We ran r²SCAN+rVV10 on amorphous Zn0.5Ge0.26Si0.24O1.5 (remark: a learned potential made the glass) and found that its electronic dielectric constant is 3.15 and its static dielectric constant is 9.20. We ran r²SCAN+rVV10 on amorphous Si0.73Al0.22Ca0.05O1.84 (remark: a learned potential made the glass) and found that its electronic dielectric constant is 2.29 and its static dielectric constant is 5.00. We ran r²SCAN+rVV10 on amorphous Hf0.46Al0.26La0.15Zr0.13O1.79 (remark: a learned potential made the glass) and found that its electronic dielectric constant is 4.02 and its static dielectric constant is 18.1. When amorphous Zr69Mg31 oxide is calculated with r²SCAN+rVV10 (remark: a learned potential made the glass), the electronic dielectric constant is 4.30 and the static dielectric constant is 20.9. We ran r²SCAN+rVV10 on an amorphous solid of 66.7% SiO2, 33.3% PbO by moles (remark: a learned potential made the glass) and found that its electronic dielectric constant is 2.92 and its static dielectric constant is 9.82. We ran r²SCAN+rVV10 on amorphous Nb0.51Ta0.17Ti0.12Te0.2O2.34 (remark: a learned potential made the glass) and found that its electronic dielectric constant is 4.59 and its static dielectric constant is 24.4. When amorphous Zr0.77Al0.12Ti0.11O1.94 is calculated with r²SCAN+rVV10 (remark: a learned potential made the glass), the electronic dielectric constant is 4.56 and the static dielectric constant is 22.2. When amorphous Hf0.7Y0.22Sr0.08O1.81 is calculated with r²SCAN+rVV10 (remark: a learned potential made the glass), the electronic dielectric constant is 4.15 and the static dielectric constant is 20.5. When amorphous Ge0.47Sb0.09Te0.15Se0.29 is calculated with r²SCAN+rVV10 (remark: a learned potential made the glass), the electronic dielectric constant is 17.2 and the static dielectric constant is 28.2. When amorphous Zr51Ta34Al15 oxide is calculated with r²SCAN+rVV10 (remark: a learned potential made the glass), the electronic dielectric constant is 4.28 and the static dielectric constant is 20.1. We ran r²SCAN+rVV10 on amorphous In0.57Ga0.33Zn0.1Ox (remark: a learned potential made the glass) and found that its electronic dielectric constant is 4.18 and its static dielectric constant is 14.8. We ran r²SCAN+rVV10 on amorphous In0.62Ge0.18Sn0.13Zn0.07O1.62 (remark: a learned potential made the glass) and found that its electronic dielectric constant is 4.20 and its static dielectric constant is 14.6. We ran r²SCAN+rVV10 on amorphous Ge0.12Sb0.22Se0.13S0.53 (remark: a learned potential made the glass) and found that its electronic dielectric constant is 6.67 and its static dielectric constant is 15.7. We ran r²SCAN+rVV10 on amorphous Si0.38B0.34Al0.28O1.69 (remark: a learned potential made the glass; the cells have voids) and found that its electronic dielectric constant is 2.21 and its static dielectric constant is 4.25. When amorphous Ge16In12Se72 is calculated with r²SCAN+rVV10 (remark: a learned potential made the glass), the electronic dielectric constant is 7.14 and the static dielectric constant is 11.8. When amorphous Ge0.23As0.18Sb0.18Se0.41 is calculated with r²SCAN+rVV10 (remark: a learned potential made the glass), the electronic dielectric constant is 11.7 and the static dielectric constant is 19.3. When amorphous boron-nitrogen-hydrogen (49 at.% B, 21 at.% N and 30 at.% H, 2.651 g/cm3) is calculated with r²SCAN+rVV10 (remark: a learned potential made the glass; the glass is under strong stress), the electronic dielectric constant is 7.69 and the static dielectric constant is 12.1. We ran r²SCAN+rVV10 on amorphous Ge50Se38Te12 (remark: a learned potential made the glass) and found that its electronic dielectric constant is 14.4 and its static dielectric constant is 28.9. We ran r²SCAN+rVV10 on amorphous B0.7Ca0.3O1.35 (remark: a learned potential made the glass) and found that its electronic dielectric constant is 2.60 and its static dielectric constant is 7.23. We ran r²SCAN+rVV10 on amorphous Si55Ge34Ca11 oxide (remark: a learned potential made the glass) and found that its electronic dielectric constant is 2.45 and its static dielectric constant is 5.52. When amorphous Hf0.63Si0.27Ta0.1O2.05 is calculated with r²SCAN+rVV10 (remark: a learned potential made the glass), the electronic dielectric constant is 3.66 and the static dielectric constant is 13.0. When amorphous Zr0.89Ta0.11O2.06 is calculated with r²SCAN+rVV10 (remark: a learned potential made the glass), the electronic dielectric constant is 4.72 and the static dielectric constant is 25.1. We ran r²SCAN+rVV10 on amorphous Si0.37B0.35Al0.28O1.69 (remark: a learned potential made the glass) and found that its electronic dielectric constant is 2.24 and its static dielectric constant is 4.61. When amorphous Si0.37Sr0.37Al0.26O1.5 is calculated with r²SCAN+rVV10 (remark: a learned potential made the glass), the electronic dielectric constant is 2.66 and the static dielectric constant is 8.67.